{"compound": "double perovskite NaLa2OsO6", "method": "r2SCAN meta-GGA", "elastic stiffness constant C44 [GPa]": 65.1, "elastic stiffness constant C55 [GPa]": 51.6, "elastic stiffness constant C66 [GPa]": 65.1, "elastic stiffness constant C15 [GPa]": -0.9, "elastic stiffness constant C25 [GPa]": -9.9, "elastic stiffness constant C35 [GPa]": 10.0}
{"compound": "rubidium sodium thorium sulfide (Rb2Na2ThS4)", "space_group": "C2/m, #12", "method": "r2SCAN+rVV10", "computed band gap [eV]": 3.08}
{"compound": "Sn2SiF8", "space_group": "C2/m, #12", "method": "r2SCAN+rVV10", "average volume per atom [Å³/atom]": 15.1}
{"compound": "potassium lead chloride (KPb2Cl5)", "space_group": "P2_1/c, #14", "method": "revPBE", "stiffness matrix element C33 [GPa]": 19.4, "stiffness matrix element C44 [GPa]": 4.2, "stiffness matrix element C66 [GPa]": 4.5}
{"compound": "CsPb26Se26Br", "space_group": "Fm-3m, #225", "method": "r2SCAN meta-GGA", "shear modulus [GPa]": 25, "Young's modulus [GPa]": 63}
{"compound": "AlInAs2(112) [zincblende (110)]/Ga7Te10(01-12) junction", "method": "r2SCAN+rVV10", "work of separation (WoS) [J m-2]": 0.63, "shortest film–substrate distance [Å]": 2.40, "interface dipole Δ [eV]": -0.07}
{"compound": "La4Y3In4", "space_group": "Immm", "method": "r2SCAN meta-GGA", "resistivity–mean free path product along the worst axis [×10⁻¹⁶ Ω m²]": 73.3}
{"compound": "Sr2Ti2Sb2OF2", "space_group": "I4/mmm, #139", "method": "r2SCAN+rVV10", "ΔEf [eV per atom]": -2.50}
{"compound": "U3O8", "space_group": "Ama2", "method": "r2SCAN+U", "shortest U–O bond length [Å]": 1.95}
{"compound": "Sc4IrTe", "space_group": "Pnma", "method": "r2SCAN meta-GGA", "density of states at the Fermi energy [per eV per atom]": 0.72}
{"compound": "V6CoSn intermetallic", "space_group": "Pm-3, #200", "method": "r2SCAN meta-GGA", "V 3d orbital occupancy per atom": 4.0, "centre of gravity of the occupied V 3d states with respect to the Fermi energy [eV]": -1.65, "Co 3d orbital occupancy per atom": 7.7, "centre of gravity of the occupied Co 3d states with respect to the Fermi energy [eV]": -2.49, "Sn 5s orbital occupancy per atom": 1.3, "centre of gravity of the occupied Sn 5s states with respect to the Fermi energy [eV]": -8.94}
{"compound": "Ru2As3P", "space_group": "Pm, #6", "method": "r2SCAN meta-GGA", "average volume per atom [Å³/atom]": 16.3}
{"compound": "indium aluminum phosphide (In2Al3P5)", "space_group": "C2, #5", "system": "tin replacing indium, 1 of 6 replaced", "method": "WC", "remark": "doubtful: it includes the strain energy of another functional's geometry", "energy of substitution [eV]": 1.27}
{"compound": "Ta2NbCo9 intermetallic", "space_group": "R-3m, #166", "method": "r2SCAN meta-GGA", "Fermi-level DOS projected onto Ta 5d orbitals (per eV per Ta atom)": 0.16, "Fermi-level DOS projected onto Nb 4d orbitals (per eV per Nb atom)": 0.15, "Fermi-level DOS projected onto Co 3d orbitals (per eV per Co atom)": 0.85}
{"compound": "calcium gold germanide (Ca3Au2Ge4)", "space_group": "C2/m, #12", "method": "r2SCAN meta-GGA", "remark": "metallic, and in good metals electrons carry most of the heat", "B/G ratio": 1.98, "longitudinal wave speed cL [km/s]": 3.99, "shear sound velocity [km/s]": 2.19, "Debye sound velocity vD [km/s]": 2.44, "Debye temp. [K]": 257, "minimum lattice thermal conductivity [W/mK]": 0.58}
{"compound": "scandium indium aluminum nitride (Sc2InAlN4)", "space_group": "R-3m, #166", "system": "+1.5% (0001) biaxial strain", "method": "DFT (PBEsol)", "lowest optical phonon frequency at Γ (imaginary shown as negative) [cm^-1]": 115.8, "average lattice thermal conductivity at 300 K [W/mK]": 6.788, "lattice thermal conductivity perpendicular to the c axis at 300 K [W/mK]": 7.700, "c-axis phonon thermal conductivity κph at T = 300 K [W/mK]": 4.963, "κl,avg (300 K, no isotope scattering) [W/mK]": 6.791}
{"compound": "potassium gold fluoride (KAuF4)", "space_group": "I4/mcm, #140", "method": "r2SCAN meta-GGA", "peak center of the strongest Raman line [cm^-1]": 577, "percent area of the most intense Raman band": 36, "scattering efficiency of the most intense Raman band [×10⁻⁹ per cm per sr]": 110, "summed Raman efficiency ΣS_i (all peaks) [×10⁻⁹ per cm per sr]": 310, "mean optical dielectric constant": 2.28}
{"compound": "nickel titanium sulfide (NiTiS2)", "space_group": "Pnma, #62", "method": "r2SCAN meta-GGA", "plasma energy ħω_p [eV]": 0.45, "vF,rms [×10⁵ m/s]": 1.96, "interconnect figure of merit ρλ [×10⁻¹⁶ Ω m²]": 530, "min. plasma freq. [eV]": 0.38, "max. plasma freq. [eV]": 0.51, "product of bulk resistivity and mean free path (ρ0λ) along the optimal axis [×10⁻¹⁶ Ω m²]": 461}
{"compound": "bismuth ruthenium oxide (BiRuO5)", "space_group": "P1, #1", "method": "r2SCAN+rVV10", "remark": "has imaginary modes", "largest imaginary phonon frequency [cm^-1]": -21}
{"compound": "monolayer WSe2 on Au(110)", "method": "r2SCAN+rVV10 with HSE06 band edges", "remark": "this method failed a lab check: a barrier's change between two contacts, against spectra", "n-type Schottky barrier height [eV]": 0.669, "p-type Schottky barrier height [eV]": 1.08}
{"compound": "barium bismuth fluoride (Ba8Bi5F)", "space_group": "I-4, #82", "method": "r2SCAN+rVV10", "conduction-band effective mass parallel to the ab plane [mₑ]": 0.48, "me*[001] [mₑ]": 0.16}
{"compound": "TcGa2Sn intermetallic", "space_group": "Cmce, #64", "method": "r2SCAN+rVV10", "ΔEf [eV per atom]": 0.04}
{"compound": "Pb5Te4Se", "space_group": "I4/mmm", "method": "r2SCAN+rVV10", "net magnetization [μB per atom]": 0.00}
{"compound": "potassium rhenium phosphide (K6ReP4)", "space_group": "P6_3mc, #186", "method": "r2SCAN+rVV10", "Fermi-level DOS including spin-orbit effects [per eV per atom]": 0.44}